Sc3Cu3GeSi2 (P-62m) was studied in r²SCAN, where its ρ (I ∥ a) at room temperature equals 45 uOhm cm and its electrical resistivity along the c axis at room temperature equals 17 uOhm cm.
CaLaAgS3 (Pnma) was studied in r²SCAN, where its electron DOS effective mass equals 2.6 m0, its CB effective density of states at room temperature equals 1.1e+20 cm^-3, its energy of the next conduction band above the lowest one equals 0.00 eV, its effective mass (holes) equals 0.85 m0, its hole DOS effective mass equals 0.85 m0 and its Nv at room temperature equals 2e+19 cm^-3.
Within r²SCAN, Sc5Cu4Zn intermetallic (P4/mmm) is found to have a number of electrons in occupied 3d states per Sc atom of 2.0, a normalized first moment of the occupied Sc 3d projected density of states about EF of -1.85 eV, a number of electrons in occupied 3d states per Cu atom of 9.7, a normalized first moment of the occupied Cu 3d projected density of states about EF of -3.37 eV, a number of electrons in occupied 3d states per Zn atom of 9.9 and a normalized first moment of the occupied Zn 3d projected density of states about EF of -7.26 eV.
Within r²SCAN, the indium ruthenium oxide InRuO4 (P2_1/c) (T = 600 K) is found to have a lattice thermal conductivity (kL) of 5.6 W/m·K, a phonon thermal conductivity of the isotopically pure crystal of 5.6 W/m·K, a lattice thermal conductivity at a grain size of 100 nm of 4.2 W/m·K, a lattice heat diffusivity of 1.7 mm²/s, a volumetric specific heat at constant volume of 3.27 MJ/(m³ K) and a Cv-weighted anharmonic phonon linewidth as % of frequency of 3.6.